Simulation summary

Calculations on HgCd3Se4 (space group P-43m) (temperature: 300) with Boltzmann equation in PET-MAD, on a structure that the potential relaxed and DFT didn't yield a mean LTC at 300 K (phonon Boltzmann equation, machine-learned force field) of 1.06 W m⁻¹ K⁻¹, a largest eigenvalue of the κ_l tensor at 300 K (MLIP + BTE) of 1.06 W m⁻¹ K⁻¹, a MLIP-BTE phonon thermal conductivity at 300 K, minimised over all directions of 1.06 W m⁻¹ K⁻¹, a highest-to-lowest directional ratio of lattice thermal conductivity κ_l at 300 K obtained by solving the BTE with a machine learning potential (MLP) of 1.00, an average lattice thermal conductivity without isotope scattering at 300 K from the Boltzmann transport equation with a machine-learned interatomic potential of 1.07 W m⁻¹ K⁻¹ and a mean relative phonon linewidth at 300 K (BTE, machine-learning potential) of 4.16 %.